DFT results

We ran HSE06 + SOC on free carriers (electrons) in SrLa<sub>2</sub>O<sub>4</sub> (Fd-3m, cubic) and found that its Seebeck coefficient α for a doping density of 1e+18/cm³ at 900 K is -615 μV K⁻¹, its Seebeck coefficient α for a doping density of 1e+19/cm³ at 900 K is -419 μV K⁻¹, its Seebeck coefficient α for a doping density of 1e+20/cm³ at 900 K is -243 μV K⁻¹ and its Seebeck coefficient α for a doping density of 1e+21/cm³ at 900 K is -112 μV K⁻¹. When holes in CsTbS<sub>2</sub> (R-3m, rhombohedral) is calculated with r2SCAN + SOC, the Seebeck coefficient α for a doping density of 1e+18/cm³ at 900 K is 755 μV K⁻¹, the Seebeck coefficient α for a doping density of 1e+19/cm³ at 900 K is 557 μV K⁻¹, the Seebeck coefficient α for a doping density of 1e+20/cm³ at 900 K is 363 μV K⁻¹ and the Seebeck coefficient α for a doping density of 1e+21/cm³ at 900 K is 194 μV K⁻¹. When free carriers (electrons) in GaAlSb<sub>2</sub> (I-42d, tetragonal) is calculated with HSE06 + SOC, the Seebeck coefficient α for a doping density of 1e+18/cm³ at 900 K is -661 μV K⁻¹, the Seebeck coefficient α for a doping density of 1e+19/cm³ at 900 K is -465 μV K⁻¹, the Seebeck coefficient α for a doping density of 1e+20/cm³ at 900 K is -276 μV K⁻¹ and the Seebeck coefficient α for a doping density of 1e+21/cm³ at 900 K is -121 μV K⁻¹. When free carriers (electrons) in Ba<sub>2</sub>ZrGeO<sub>6</sub> (Fm-3m, cubic) is calculated with r2SCAN + SOC, the Seebeck coefficient α for a doping density of 1e+18/cm³ at 900 K is -736 μV K⁻¹, the Seebeck coefficient α for a doping density of 1e+19/cm³ at 900 K is -538 μV K⁻¹, the Seebeck coefficient α for a doping density of 1e+20/cm³ at 900 K is -344 μV K⁻¹ and the Seebeck coefficient α for a doping density of 1e+21/cm³ at 900 K is -176 μV K⁻¹. We ran r2SCAN + SOC on electrons in NaNbO2 (P63/mmc) and found that its Seebeck coefficient α for a doping density of 1e+18/cm³ at 900 K is -831 μV K⁻¹, its Seebeck coefficient α for a doping density of 1e+19/cm³ at 900 K is -633 μV K⁻¹, its Seebeck coefficient α for a doping density of 1e+20/cm³ at 900 K is -436 μV K⁻¹ and its Seebeck coefficient α for a doping density of 1e+21/cm³ at 900 K is -246 μV K⁻¹. We ran r2SCAN + SOC on electrons in BaBAsO5 (P3121) and found that its Seebeck coefficient α for a doping density of 1e+18/cm³ at 900 K is -559 μV K⁻¹, its Seebeck coefficient α for a doping density of 1e+19/cm³ at 900 K is -362 μV K⁻¹ and its Seebeck coefficient α for a doping density of 1e+20/cm³ at 900 K is -177 μV K⁻¹. When free carriers (electrons) in Zn<sub>2</sub>TiO<sub>4</sub> (Fd-3m, cubic) is calculated with r2SCAN + SOC, the Seebeck coefficient α for a doping density of 1e+18/cm³ at 900 K is -895 μV K⁻¹, the Seebeck coefficient α for a doping density of 1e+19/cm³ at 900 K is -697 μV K⁻¹, the Seebeck coefficient α for a doping density of 1e+20/cm³ at 900 K is -498 μV K⁻¹ and the Seebeck coefficient α for a doping density of 1e+21/cm³ at 900 K is -299 μV K⁻¹. We ran r2SCAN + SOC on holes in Ba<sub>3</sub>Si<sub>2</sub>As<sub>4</sub> (C2/c, monoclinic) (remark: The undoped crystal's own electrons and holes change the coefficient by 10 μV/K or more up to 10¹⁹ per cm³ at 900 K, and the second set's often at heavier doping and lower temperature too. Those values hang on the gap, and on giving electrons and holes the same relaxation time. r2SCAN usually makes a gap too narrow. HSE06 gives these bands a gap of 1.32 eV) and found that its Seebeck coefficient α for a doping density of 1e+18/cm³ at 900 K is 105 μV K⁻¹, its Seebeck coefficient α for a doping density of 1e+19/cm³ at 900 K is 548 μV K⁻¹, its Seebeck coefficient α for a doping density of 1e+20/cm³ at 900 K is 365 μV K⁻¹ and its Seebeck coefficient α for a doping density of 1e+21/cm³ at 900 K is 170 μV K⁻¹. We ran r2SCAN + SOC on free carriers (electrons) in BaSrO<sub>2</sub> (P4/mmm, tetragonal) and found that its Seebeck coefficient α for a doping density of 1e+18/cm³ at 900 K is -659 μV K⁻¹, its Seebeck coefficient α for a doping density of 1e+19/cm³ at 900 K is -461 μV K⁻¹, its Seebeck coefficient α for a doping density of 1e+20/cm³ at 900 K is -267 μV K⁻¹ and its Seebeck coefficient α for a doping density of 1e+21/cm³ at 900 K is -101 μV K⁻¹. When holes in CaPb<sub>2</sub>UO<sub>6</sub> (P2<sub>1</sub>/c, monoclinic) is calculated with HSE06 + SOC, the Seebeck coefficient α for a doping density of 1e+18/cm³ at 900 K is 743 μV K⁻¹, the Seebeck coefficient α for a doping density of 1e+19/cm³ at 900 K is 545 μV K⁻¹, the Seebeck coefficient α for a doping density of 1e+20/cm³ at 900 K is 348 μV K⁻¹ and the Seebeck coefficient α for a doping density of 1e+21/cm³ at 900 K is 160 μV K⁻¹. When holes in La<sub>2</sub>SnO<sub>5</sub> (Pbam, orthorhombic) is calculated with HSE06 + SOC, the Seebeck coefficient α for a doping density of 1e+18/cm³ at 900 K is 782 μV K⁻¹, the Seebeck coefficient α for a doping density of 1e+19/cm³ at 900 K is 584 μV K⁻¹, the Seebeck coefficient α for a doping density of 1e+20/cm³ at 900 K is 386 μV K⁻¹ and the Seebeck coefficient α for a doping density of 1e+21/cm³ at 900 K is 194 μV K⁻¹. When holes in AlTi<sub>4</sub>N<sub>3</sub> MAX phase is calculated with r2SCAN + SOC (remark: The undoped crystal's own electrons and holes change the coefficient by 10 μV/K or more up to 10²¹ per cm³ at 300 K, up to 10²¹ at 600 K and up to 10²¹ at 900 K, and the second set's often at heavier doping and lower temperature too. Those values, of which some even have their sign reversed, hang on the overlap, and on giving electrons and holes the same relaxation time. r2SCAN can close a real gap. HSE06 gives these bands no gap), the Seebeck coefficient α for a doping density of 1e+18/cm³ at 900 K is -42 μV K⁻¹, the Seebeck coefficient α for a doping density of 1e+19/cm³ at 900 K is -42 μV K⁻¹, the Seebeck coefficient α for a doping density of 1e+20/cm³ at 900 K is -40 μV K⁻¹ and the Seebeck coefficient α for a doping density of 1e+21/cm³ at 900 K is -18 μV K⁻¹. When free carriers (electrons) in CaAg<sub>2</sub>O<sub>4</sub> (I4<sub>1</sub>/a, tetragonal) is calculated with r2SCAN + SOC (remark: The undoped crystal's own electrons and holes change the coefficient by 10 μV/K or more up to 10¹⁸ per cm³ at 900 K, and the second set's often at heavier doping and lower temperature too. Those values hang on the gap, and on giving electrons and holes the same relaxation time. r2SCAN usually makes a gap too narrow. HSE06 gives these bands a gap of 2.48 eV), the Seebeck coefficient α for a doping density of 1e+18/cm³ at 900 K is -677 μV K⁻¹, the Seebeck coefficient α for a doping density of 1e+19/cm³ at 900 K is -522 μV K⁻¹, the Seebeck coefficient α for a doping density of 1e+20/cm³ at 900 K is -325 μV K⁻¹ and the Seebeck coefficient α for a doping density of 1e+21/cm³ at 900 K is -138 μV K⁻¹. We ran HSE06 + SOC on holes in ZnBeS<sub>2</sub> (Cm, monoclinic) and found that its Seebeck coefficient α for a doping density of 1e+18/cm³ at 900 K is 686 μV K⁻¹, its Seebeck coefficient α for a doping density of 1e+19/cm³ at 900 K is 488 μV K⁻¹, its Seebeck coefficient α for a doping density of 1e+20/cm³ at 900 K is 299 μV K⁻¹ and its Seebeck coefficient α for a doping density of 1e+21/cm³ at 900 K is 148 μV K⁻¹. We ran HSE06 on holes in ErAs (Fm-3m, cubic) and found that its Seebeck coefficient α for a doping density of 1e+18/cm³ at 900 K is -14 μV K⁻¹, its Seebeck coefficient α for a doping density of 1e+19/cm³ at 900 K is -14 μV K⁻¹, its Seebeck coefficient α for a doping density of 1e+20/cm³ at 900 K is -10 μV K⁻¹ and its Seebeck coefficient α for a doping density of 1e+21/cm³ at 900 K is 32 μV K⁻¹. We ran r2SCAN + SOC on holes in defect chalcopyrite ZnAl<sub>2</sub>Te<sub>4</sub> and found that its Seebeck coefficient α for a doping density of 1e+18/cm³ at 900 K is 668 μV K⁻¹, its Seebeck coefficient α for a doping density of 1e+19/cm³ at 900 K is 470 μV K⁻¹, its Seebeck coefficient α for a doping density of 1e+20/cm³ at 900 K is 278 μV K⁻¹ and its Seebeck coefficient α for a doping density of 1e+21/cm³ at 900 K is 116 μV K⁻¹. When free carriers (electrons) in CuInTeS (I2<sub>1</sub>2<sub>1</sub>2<sub>1</sub>, orthorhombic) is calculated with HSE06 + SOC, the Seebeck coefficient α for a doping density of 1e+18/cm³ at 900 K is -361 μV K⁻¹, the Seebeck coefficient α for a doping density of 1e+19/cm³ at 900 K is -199 μV K⁻¹ and the Seebeck coefficient α for a doping density of 1e+20/cm³ at 900 K is -90 μV K⁻¹. When holes in Ba<sub>2</sub>YCu<sub>5</sub>S<sub>6</sub> (C2/m, monoclinic) is calculated with HSE06 + SOC, the Seebeck coefficient α for a doping density of 1e+18/cm³ at 900 K is 687 μV K⁻¹, the Seebeck coefficient α for a doping density of 1e+19/cm³ at 900 K is 489 μV K⁻¹, the Seebeck coefficient α for a doping density of 1e+20/cm³ at 900 K is 297 μV K⁻¹ and the Seebeck coefficient α for a doping density of 1e+21/cm³ at 900 K is 132 μV K⁻¹. We ran r2SCAN + SOC on free carriers (electrons) in Ag<sub>2</sub>CuVTe<sub>4</sub> (P-42m, tetragonal) (remark: The undoped crystal's own electrons and holes change the coefficient by 10 μV/K or more up to 10¹⁹ per cm³ at 600 K and up to 10²⁰ at 900 K, and the second set's often at heavier doping and lower temperature too. Those values, of which some even have their sign reversed, hang on the gap, and on giving electrons and holes the same relaxation time. r2SCAN usually makes a gap too narrow) and found that its Seebeck coefficient α for a doping density of 1e+18/cm³ at 900 K is 275 μV K⁻¹, its Seebeck coefficient α for a doping density of 1e+19/cm³ at 900 K is 190 μV K⁻¹, its Seebeck coefficient α for a doping density of 1e+20/cm³ at 900 K is -355 μV K⁻¹ and its Seebeck coefficient α for a doping density of 1e+21/cm³ at 900 K is -256 μV K⁻¹. We ran r2SCAN + SOC on holes in ZnSnAsP (R3m, rhombohedral) (remark: The undoped crystal's own electrons and holes change the coefficient by 10 μV/K or more up to 10¹⁹ per cm³ at 600 K and up to 10¹⁹ at 900 K, and the second set's often at heavier doping and lower temperature too. Those values, of which some even have their sign reversed, hang on the gap, and on giving electrons and holes the same relaxation time. r2SCAN usually makes a gap too narrow. HSE06 gives these bands a gap of 0.57 eV) and found that its Seebeck coefficient α for a doping density of 1e+18/cm³ at 900 K is -112 μV K⁻¹, its Seebeck coefficient α for a doping density of 1e+19/cm³ at 900 K is 76 μV K⁻¹, its Seebeck coefficient α for a doping density of 1e+20/cm³ at 900 K is 231 μV K⁻¹ and its Seebeck coefficient α for a doping density of 1e+21/cm³ at 900 K is 86 μV K⁻¹. We ran HSE06 + SOC on holes in Pb<sub>2</sub>VO<sub>2</sub>F<sub>5</sub> (P-1, triclinic) and found that its Seebeck coefficient α for a doping density of 1e+18/cm³ at 900 K is 754 μV K⁻¹, its Seebeck coefficient α for a doping density of 1e+19/cm³ at 900 K is 556 μV K⁻¹, its Seebeck coefficient α for a doping density of 1e+20/cm³ at 900 K is 357 μV K⁻¹ and its Seebeck coefficient α for a doping density of 1e+21/cm³ at 900 K is 160 μV K⁻¹. We ran r2SCAN + SOC on free carriers (electrons) in SrSnSiO<sub>5</sub> (C2/c, monoclinic) and found that its Seebeck coefficient α for a doping density of 1e+18/cm³ at 900 K is -531 μV K⁻¹, its Seebeck coefficient α for a doping density of 1e+19/cm³ at 900 K is -335 μV K⁻¹ and its Seebeck coefficient α for a doping density of 1e+20/cm³ at 900 K is -154 μV K⁻¹. When holes in LaScGe<sub>2</sub>O<sub>7</sub> (C2, monoclinic) is calculated with r2SCAN + SOC, the Seebeck coefficient α for a doping density of 1e+18/cm³ at 900 K is 819 μV K⁻¹, the Seebeck coefficient α for a doping density of 1e+19/cm³ at 900 K is 620 μV K⁻¹, the Seebeck coefficient α for a doping density of 1e+20/cm³ at 900 K is 422 μV K⁻¹ and the Seebeck coefficient α for a doping density of 1e+21/cm³ at 900 K is 226 μV K⁻¹. We ran HSE06 + SOC on free carriers (electrons) in cubic BaPtAs and found that its Seebeck coefficient α for a doping density of 1e+18/cm³ at 900 K is -4 μV K⁻¹, its Seebeck coefficient α for a doping density of 1e+19/cm³ at 900 K is -4 μV K⁻¹, its Seebeck coefficient α for a doping density of 1e+20/cm³ at 900 K is -7 μV K⁻¹ and its Seebeck coefficient α for a doping density of 1e+21/cm³ at 900 K is -38 μV K⁻¹.